Simulation summary

With r2SCAN, we obtain for beta-sodium diuranate an electron effective mass m* of 16.00 m_0.

With r2SCAN+rVV10, we obtain for digallium pentatelluride (Ga2Te5) [Cc] a formation energy of -0.28 eV/atom.